Ti3Ta3C2N4 (space group P3m1) by PBEsol (remark: without LO-TO splitting) -> highest Γ-point phonon frequency 677 cm^-1
Hf4Ru3Cu (space group Pmmm) by r2SCAN -> shear modulus 75.2 GPa, E-modulus 199 GPa, Poisson's ratio ν 0.32, density 13.3 g/cm³, bulk modulus (K) 188 GPa, universal anisotropy index A^U 0.49
NaCuS (space group P-6m2) by PET-OMat-S (machine-learned potential) -> ΔE_f -0.66 eV atom⁻¹
GeO₄Zr (space group Cmmm), (010) biaxial strain, ε = -0.75% by TPSS -> strain-induced change in total energy 2.859 meV/atom, mean in-plane stress (negative in compression) -4.995 GPa